Computed values

formula, symmetry, theory, result
La2Au4Zn3Sn, P-4m2, r²SCAN, "electrons per atom (filled shells, Zn 3d) 10; band centre from the Fermi level (filled shells, Zn 3d) -7.48 eV; electrons per atom (filled shells, Sn 5s) 1.5; band centre from the Fermi level (filled shells, Sn 5s) -7.77 eV; electrons per atom (filled shells, Sn 5p) 3.3; band centre from the Fermi level (filled shells, Sn 5p) -3.17 eV"
triclinic C₆H₂₀CuN₁₀, P1̄, r²SCAN+rVV10, "electrons per atom (filled shells, Cu 3d) 9.3; band centre from the valence band top (filled shells, Cu 3d) -2.36 eV; electrons per atom (filled shells, C 2p) 2.9; band centre from the valence band top (filled shells, C 2p) -5.86 eV; electrons per atom (filled shells, N 2p) 3.5; band centre from the valence band top (filled shells, N 2p) -5.32 eV"
cubic ScMgCu₂, Fm3̄m, r²SCAN, "electrons per atom (filled shells, Sc 3d) 2.2; band centre from the Fermi level (filled shells, Sc 3d) -1.83 eV; electrons per atom (filled shells, Cu 3d) 9.7; band centre from the Fermi level (filled shells, Cu 3d) -3.20 eV"
tetragonal Pr₆Fe₁₃Bi, I4/mcm, r²SCAN, "electrons per atom (filled shells, Bi 6p) 3.7; band centre from the Fermi level (filled shells, Bi 6p) -2.72 eV"